With DFT-r2SCAN, we obtain for BaTeO4 in P21/c (at 300 K) a frequency at which the normalised accumulated lattice thermal conductivity for 100 nm crystallites reaches 50% of 55 cm^-1 and a frequency at which the normalised accumulated lattice thermal conductivity for 100 nm crystallites reaches 90% of 330 cm^-1.

Calculations on Al2CO in P-4m2 with DFT-r2SCAN yield a 1D u_rms(Al) at 298 K of 0.064 angstrom, a 1D u_rms(C) at 298 K of 0.065 angstrom and a 1D u_rms(O) at 298 K of 0.067 angstrom.